Simulation summary

1. Sr2CoFeO6 in Cmmm: r2SCAN+U width of the hyperbolic region 0.00 eV, mean interband ε″ (800–2500 nm) 9.0
2. Ba3Rh2Zn4 in C2/m: DFT (r2SCAN) width of the hyperbolic region 0.00 eV, mean interband ε″ (800–2500 nm) 26
3. Pd5AuAl3 in P63/mcm: DFT (r2SCAN) width of the hyperbolic region 0.00 eV, mean interband ε″ (800–2500 nm) 34
4. La2MgGaN in P4/mmm: DFT (r2SCAN) width of the hyperbolic region 0.00 eV, mean interband ε″ (800–2500 nm) 25
5. BaAu2Ga5 in Immm: DFT (r2SCAN) width of the hyperbolic region 0.00 eV, mean interband ε″ (800–2500 nm) 47
6. Y2PtZn2 in C2/m: DFT (r2SCAN) width of the hyperbolic region 0.00 eV, mean interband ε″ (800–2500 nm) 39
7. Ta3Nb4Ni6 in R-3m: DFT (r2SCAN) width of the hyperbolic region 0.00 eV, mean interband ε″ (800–2500 nm) 66
8. La2Au2Sn in P4/mbm: DFT (r2SCAN) width of the hyperbolic region 0.00 eV, mean interband ε″ (800–2500 nm) 33
9. TmPt2Sn in P63/mmc: DFT (r2SCAN) width of the hyperbolic region 0.00 eV, mean interband ε″ (800–2500 nm) 26
10. NaYCu2P2 in P-3m1: DFT (r2SCAN) width of the hyperbolic region 0.25 eV, mean interband ε″ (800–2500 nm) 1.5
11. Ni9Ga2Al in P4/mmm: DFT (r2SCAN) width of the hyperbolic region 0.00 eV, mean interband ε″ (800–2500 nm) 52
12. Pt6AgAuB2 in P6/mmm: DFT (r2SCAN) width of the hyperbolic region 0.00 eV, mean interband ε″ (800–2500 nm) 36
13. CaIrAuGa2 in P4/nmm: DFT (r2SCAN) width of the hyperbolic region 0.00 eV, mean interband ε″ (800–2500 nm) 48
14. Sr2ScPd4Sn3 in P-4m2: DFT (r2SCAN) width of the hyperbolic region 0.00 eV, mean interband ε″ (800–2500 nm) 35
15. Ca3Y2ScTe6 in C2/m: r2SCAN+rVV10 width of the hyperbolic region 0.10 eV, mean interband ε″ (800–2500 nm) 3.4
16. Mg5Au3 in I4/mcm: DFT (r2SCAN) width of the hyperbolic region 0.00 eV, mean interband ε″ (800–2500 nm) 67
17. Fe3Co2Ni3 in Immm: DFT (r2SCAN) width of the hyperbolic region 0.00 eV, mean interband ε″ (800–2500 nm) 28
18. ScAu5 in Cmmm: DFT (r2SCAN) width of the hyperbolic region 0.00 eV, mean interband ε″ (800–2500 nm) 33
19. LaPd4Au2 in I4/mmm: DFT (r2SCAN) width of the hyperbolic region 0.00 eV, mean interband ε″ (800–2500 nm) 37
20. Nb3VMo8 in Immm: DFT (r2SCAN) width of the hyperbolic region 0.00 eV, mean interband ε″ (800–2500 nm) 43
21. CaAu6Sb2 in C2/m: DFT (r2SCAN) width of the hyperbolic region 0.00 eV, mean interband ε″ (800–2500 nm) 39
22. BaYPd2Ga2 in P-3m1: DFT (r2SCAN) width of the hyperbolic region 0.13 eV, mean interband ε″ (800–2500 nm) 29
23. YSc2Cu3 in P4/mmm: DFT (r2SCAN) width of the hyperbolic region 0.00 eV, mean interband ε″ (800–2500 nm) 30
24. Hf5Co2Pt in I4/mcm: DFT (r2SCAN) width of the hyperbolic region 0.00 eV, mean interband ε″ (800–2500 nm) 44
25. Mg6Au5Zn in Immm: DFT (r2SCAN) width of the hyperbolic region 0.00 eV, mean interband ε″ (800–2500 nm) 32
26. hcp Fe: DFT (r2SCAN) width of the hyperbolic region 0.00 eV, mean interband ε″ (800–2500 nm) 16
27. Zr8NbBi2 in C2/m: DFT (r2SCAN) width of the hyperbolic region 0.00 eV, mean interband ε″ (800–2500 nm) 48
28. Y2Ni3ZnGa4 in P-4m2: DFT (r2SCAN) width of the hyperbolic region 0.00 eV, mean interband ε″ (800–2500 nm) 34
29. La4SbPTe2 in P2/m: r2SCAN+rVV10 width of the hyperbolic region 0.00 eV, mean interband ε″ (800–2500 nm) 4.6
30. Ba3LaO4 in C2/m: DFT (r2SCAN) width of the hyperbolic region 0.00 eV, mean interband ε″ (800–2500 nm) 0.47
31. Ca2AgAu3Ge4 in P-4m2: DFT (r2SCAN) width of the hyperbolic region 0.00 eV, mean interband ε″ (800–2500 nm) 34
32. SrRhPdSn2 in P4/nmm: DFT (r2SCAN) width of the hyperbolic region 0.00 eV, mean interband ε″ (800–2500 nm) 35